DFT results

According to r²SCAN, KMg7 [No. 187] has a unit cell volume (Z = 1) of 210.7 Å³.
At the r²SCAN level, Al2O4Zn [No. 63] shows a unit cell volume of 241.9 Å³ and a number of atoms in the cell of 28.
According to r²SCAN, O4TcTi [No. 109] has a unit cell volume (Z = 4) of 258.2 Å³ and a volume per atom of 10.76 Å³.
According to r²SCAN, LuNi [No. 62] has a unit cell volume (8 atoms) of 147.4 Å³.
At the r²SCAN level, ilmenite-type CdGeO3 shows a unit cell volume (hexagonal axes) of 340.5 Å³ and a number of formula units Z of 6.
According to rMS-RPBEl, BeSe2TeZn2 [No. 156] has a unit cell volume (Z = 1) of 139.5 Å³.
At the r²SCAN level, Al3PAsSb [P3m1] shows a unit cell volume (6 atoms) of 144.7 Å³.
At the PBEsol level, AuLiSb [No. 129] shows a unit cell volume of 131.8 Å³ and a number of formula units Z of 2.
At the r²SCAN level, B4O14Sr5Te [No. 128] shows a unit cell volume (Z = 2) of 605.3 Å³.
According to r²SCAN, Ga4PAs2Sb [P-4m2] has a unit cell volume of 188.1 Å³ and a number of atoms in the cell of 8.
At the SevenNet-0 (machine-learned potential) level, Ga2IrVZr4 [No. 139] shows a unit cell volume (Z = 2) of 297.5 Å³ and a volume per atom of 18.60 Å³.
According to PBEsol, NaLaO2 [I41/amd] has a unit cell volume (Z = 4) of 258.2 Å³.
At the PBEsol level, Ag2MgGeS4 [Fmm2] shows a unit cell volume (32 atoms) of 697.3 Å³.
At the BEEF-vdW level, CuGa2Ti6 [No. 189] shows a unit cell volume (Z = 1) of 147.0 Å³.
At the r²SCAN level, PdSbZr [No. 62] shows a unit cell volume of 236.6 Å³ and a number of formula units Z of 4.
At the r²SCAN level, Al3Ga [No. 166] shows a unit cell volume (hexagonal axes) of 193.7 Å³ and a number of formula units Z of 3.
At the r²SCAN level, CuIr2Sn4 [No. 166] shows a unit cell volume (hexagonal axes) of 425.9 Å³ and a number of formula units Z of 3.
According to HISS, AgAuK2SSe [No. 8] has a unit cell volume (24 atoms) of 642.3 Å³.
At the LDA level, BNbSe [No. 166] shows a unit cell volume (hexagonal axes, 18 atoms) of 261.8 Å³ and a volume per atom of 14.55 Å³.
At the MACE-MPA-0 (machine-learned potential) level, O2Sc2Sn [No. 139] shows a unit cell volume (10 atoms) of 174.1 Å³ and a volume per atom of 17.41 Å³.
According to HISS, TiWSi [Pnma] has a unit cell volume of 178.5 Å³, a number of atoms in the cell of 12 and a volume per atom of 14.87 Å³.
At the r²SCAN level, GeHfO4 [No. 14] shows a unit cell volume of 130.4 Å³, a number of formula units Z of 2 and a volume per atom of 10.86 Å³.
At the AM05 level, Hf4BP3 [Pm-3m] shows a unit cell volume (8 atoms) of 131.9 Å³.
According to r2SCAN+rVV10, As2InRbZn [No. 12] has a unit cell volume of 571.4 Å³, a number of formula units Z of 4 and a volume per atom of 28.57 Å³.